Calculated properties

tetragonal TiFe4Si3 (space group P4/mmm), temp. 300 K by DFT (r2SCAN) => cubic forces at classical thermal displacements percent of harmonic 10, four phonon percent of heat carrying phonons scattering 7, tunnelling percent of conductivity 1